Calculated properties

At the PBEsol level, bismuth chromite (space group R3c) shows a total spin moment per formula unit of 0.00 μB. According to PBE, Th2Zn (space group I4/mcm) has a total spin moment per formula unit of 0.00 μB.